Computed values

| Compound | Space group | Functional | Remark | Result |
|---|---|---|---|---|
| HgTlPbAs | P3m1 | r2SCAN+rVV10 | - | unit cell volume (4 atoms) 127.7 Å³ |
| orthorhombic Pd<sub>14</sub>NbTi | Cmmm, #65 | DFT (r2SCAN) | - | unit cell volume (32 atoms) 479.9 Å³ |
| trigonal Ag<sub>2</sub>SrTe<sub>2</sub> | P-3m1, #164 | MS1 | - | cell volume V 145.5 Å³; number of formula units Z 1; volume per atom 29.10 Å³ |
| tetragonal InCuBe<sub>2</sub>Te<sub>4</sub> | I-42m, #121 | DFT (LDA) | - | unit cell volume 397.4 Å³; number of formula units Z 2; volume per atom 24.83 Å³ |
| tetragonal YLaCa | P4/nmm, #129 | DFT (r2SCAN) | - | volume of the unit cell 229.9 Å³; number of formula units Z 2; volume per atom 38.32 Å³ |
| tetragonal PbFeMn<sub>2</sub> | P4/mmm, #123 | mBEEF | doubtful | unit cell volume (4 atoms) 67.44 Å³ |
| cubic InAuZr | F-43m, #216 | DFT (PBEsol) | - | cell volume 264.6 Å³; number of atoms in the cell 12 |
| rhombohedral CuTi | R-3m, #166 | DFT (PBE) | - | cell volume (hexagonal axes) 86.96 Å³; number of atoms in the cell 6; volume per atom 14.49 Å³ |
| hexagonal Rh<sub>3</sub>Y<sub>2</sub>Si | P6<sub>3</sub>/mmc, #194 | DFT (PBEsol) | - | cell volume V (12 atoms) 201.7 Å³; volume per atom 16.81 Å³ |
| 6H-zinc monosulfide | P6<sub>3</sub>mc, #186 | DFT (LDA) | - | cell volume V 224.5 Å³; number of atoms in the cell 12 |
| monoclinic ordered PbS<sub>0.75</sub>Te<sub>0.25</sub> | C2/m, #12 | DFT (r2SCAN) | - | volume of the conventional unit cell (16 atoms) 456.6 Å³ |
| FeTe3O7Br | P21/c | r2SCAN+U | - | conventional cell volume (48 atoms) 856.8 Å³ |
| orthorhombic Ni<sub>5</sub>CeSb<sub>3</sub> | Cmcm, #63 | DFT (r2SCAN) | - | cell volume V 627.1 Å³; number of atoms in the cell 36; volume per atom 17.42 Å³ |
| rhombohedral CuLaSeTe | R-3m, #166 | r2SCANh | - | unit cell volume (hexagonal axes) 661.3 Å³; number of formula units Z 6; volume per atom 27.55 Å³ |
| trigonal SnZrHfPb<sub>3</sub>O<sub>9</sub> | P3m1, #156 | MACE-MPA-0 (machine-learned potential) | - | unit cell volume 221.5 Å³; number of atoms in the cell 15 |
| orthorhombic Zr<sub>3</sub>CN | Imm2, #44 | DFT (r2SCAN) | - | unit-cell volume 152.3 Å³; number of formula units Z 2 |